DFT results

PBEsol predicts that L12 TiPd3 (under uniaxial strain of -1.6% in the [001] direction) has a phonon-induced electrical resistivity parallel to the basal plane at room temperature of 11.18 μΩ-cm, a c-axis electron-phonon resistivity at room temperature of 12.30 μΩ-cm, an electron-phonon mass enhancement parameter λ of 0.068 and an electron mean free path λ (300 K) of 44.72 nm.

r²SCAN gives TaNbMo (I4mm, no. 107) a phonon-induced electrical resistivity parallel to the basal plane at room temperature of 9.748 μΩ-cm, a c-axis electron-phonon resistivity at room temperature of 16.69 μΩ-cm, an electron-phonon mass enhancement parameter λ of 0.528 and an electron mean free path λ (300 K) of 7.046 nm.